DFT results

Ba₂BiGaO₆ (Fm3̄m) by r2SCAN -> unit-cell volume 556.4 Å³, number of atoms in the cell 40
GeLuZr (P4/nmm) by PET-OMAD-S (machine-learned potential) -> volume of the unit cell 128.3 Å³, number of formula units Z 2, volume per atom 21.38 Å³